crystal; symmetry; method; result
Zn3MgSe4; P-43m, No. 215; HSE06 hybrid DFT; "unit cell volume 191.0 Å³; number of formula units Z 1; volume per atom 23.88 Å³"
SnGa4Ag3Ba2; P-4m2, No. 115; r2SCAN meta-GGA; "unit cell volume 239.8 Å³; number of atoms in the cell 10"
Ir3Co2Ti3; P-62m, No. 189; r2SCAN meta-GGA; unit cell volume (Z = 1) 109.3 Å³
chalcopyrite AgInSe2; I-42d; PET-MAD-S 1.6+D3(BJ) (machine-learned potential); "unit cell volume (16 atoms) 439.7 Å³; volume per atom 27.48 Å³"